DFT results

Crystal, Symmetry, Functional, Vibrational entropy S_vib at T = 50 K [J/(mol K)], Vibrational entropy S_vib at T = 100 K [J/(mol K)], Vibrational entropy S_vib at T = 200 K [J/(mol K)], Vibrational entropy S_vib at T = 298 K [J/(mol K)], Vibrational entropy S_vib at T = 600 K [J/(mol K)], Vibrational entropy S_vib at T = 1000 K [J/(mol K)]
ZrGe₂, "Cmcm, orthorhombic", r2SCAN, 6.3, 28.5, 68.7, 96.0, 146.7, 184.5
In₂Cr₃F₈, "P1̄, triclinic", r²SCAN+U+rVV10, 58, 144, 289, 395, 604, 767
Sc₆NbO₁₂, "R3̄, rhombohedral", r2SCAN, 19, 78, 228, 363, 654, 885
BaC₂S₂O₆F₆, "C2/c, monoclinic", r²SCAN+rVV10, 61, 141, 267, 366, 586, 780
KAsO3, P212121, r2SCAN, 18.5, 47.5, 95.0, 130.5, 204.5, 264.5
ordered Mg₀.₅Zn₀.₅S, "Pmn2₁, orthorhombic", r2SCAN, 4.8, 16.2, 38.0, 54.8, 87.4, 112.4
LiSbO₃, "Pnna, orthorhombic", r2SCAN, 3.5, 16.5, 50.0, 82.0, 155.0, 215.0
SrSn2As2, R-3m, r²SCAN+rVV10, 30.0, 83.5, 159.0, 206.5, 292.0, 355.5